* GaAlSe2 in P-6m2: ensemble Monte Carlo (on r2SCAN's valleys corrected by HSE06) relative decrease in electron velocity between the peak-velocity field and twice that field 12 %, maximum of the electron velocity–field curve 0.67 10⁷ cm/s, field required for 90% of maximum electron velocity 140 kV/cm, Monte Carlo electron mobility along the field 80 cm²/(V s), average carrier energy for electrons under a 20 kV/cm applied field 0.042 eV, average electron velocity over the first 50 nm at 20 kV/cm 0.14 10⁷ cm/s